compound, symmetry, functional, result
LiRbTeCl₆, P312, DFT-HSE06, volume of the conventional unit cell (Z = 1) 286.4 Å³; volume per atom 31.82 Å³
Mo₂TaS₅Te, P3m1, rev-vdW-DF2, cell volume V 173.4 Å³; number of atoms in the cell 9
Mg4Pd3Bi, P4/mmm, DFT-PBE, volume of the unit cell (Z = 1) 147.5 Å³
ZrCaN₂, I4̄2d, DFT-HSE06, unit cell volume (16 atoms) 267.6 Å³; volume per atom 16.73 Å³
HgCdSSe, P3m1, DFT-HSE06, cell volume 329.4 Å³; number of formula units Z 3
α-Ti₂O₃, -, SevenNet-0 (machine-learned potential), "unit-cell volume (hexagonal axes, 30 atoms) 316.7 Å³"
MoW₂Si₆, Immm, DFT-PBE, unit cell volume (18 atoms) 245.7 Å³; volume per atom 13.65 Å³
GeZn2PSb, P4mm, DFT-PBE, unit-cell volume (Z = 1) 113.4 Å³